DFT results

compound	method	remark	result
SnO<sub>2</sub> (110) covered by Ca<sub>4</sub>Sb<sub>2</sub>O (001)	r²SCAN+rVV10	-	interfacial work of separation 1.11 J/m^2; smallest cross-interface atomic separation 2.24 Å; interface dipole Δ -1.42 eV
Na (100) covered by LaS (100)	r²SCAN+rVV10	-	interfacial work of separation 0.639 J/m^2; smallest cross-interface atomic separation 2.74 Å; interfacial contact potential -0.591 eV
Fm-3m MgO(100) on F-43m ScNiSb(110)	r²SCAN+rVV10	-	interfacial work of separation 0.822 J/m^2; smallest cross-interface atomic separation 2.25 Å; interface dipole Δ -1.85 eV
bcc W (110) covered by ZrNi<sub>3</sub> (10-11), coincidence cell 3	r²SCAN+rVV10	-	interfacial work of separation 5.31 J/m^2; smallest cross-interface atomic separation 2.37 Å; interfacial contact potential -0.274 eV
I-42d AgGaTe2(110) on F-43m AlSb(110)	r²SCAN+rVV10	-	interfacial work of separation 1.11 J/m^2; min. cross-interface atomic distance 2.63 Å; interface dipole Δ -0.02 eV
Ni(111) on Ta-ended TaN(10−11) (tungsten carbide structure)	r²SCAN+rVV10	-	interfacial work of separation 4.69 J/m^2; work of adhesion W<sub>ad</sub> (at most 2γ_metal) 4.69 J/m^2; wetting angle 26.2 deg; separation between the metal and substrate slabs 2.14 Å
LaVO<sub>4</sub> (010) covered by Tl (10-11)	r²SCAN+rVV10	this method failed a lab check: work of separation	interfacial work of separation 0.40 J/m^2
Nd<sub>2</sub>O<sub>2</sub>S (01-11) covered by WTe<sub>2</sub> (001)	r²SCAN+rVV10	this method failed a lab check: work of separation	interfacial work of separation 0.36 J/m^2
NaInSe<sub>2</sub> (01-12) covered by InSe (0001) (P6<sub>3</sub>/mmc)	r²SCAN+rVV10	-	interfacial work of separation 0.191 J/m^2; smallest cross-interface atomic separation 3.54 Å; interface dipole Δ -0.0171 eV
TiN (100) covered by Pd<sub>3</sub>B (001)	r²SCAN+rVV10	-	interfacial work of separation 2.11 J/m^2; smallest cross-interface atomic separation 1.45 Å; interfacial contact potential 2.16 eV
Ga<sub>2</sub>AsP (112) [zincblende (110)] covered by MnSb (10-10)	r²SCAN+rVV10	this method failed a lab check: work of separation	interfacial work of separation 1.16 J/m^2
Sb<sub>2</sub>Se<sub>3</sub> (100) covered by Nb<sub>3</sub>Au (100)	r²SCAN+rVV10	this method failed a lab check: work of separation	interfacial work of separation 2.59 J/m^2